Q: What does DFT-PBEsol give for Cs3KS2 (P-4m2)?
A: The long-wavelength refractive index (mean over directions) is 1.885 and the birefringence (extraordinary less ordinary index) is 0.001.

Task: estimate the DFT (r2SCAN) result for Sc2O3 (C2/m) (on the lattice of Ga2O3).
Answer: long-wavelength refractive index (mean over directions) 2.115
Measurements on unstrained Sc2O3 (Ia-3) find a refractive index of 1.994 (at 589 nm).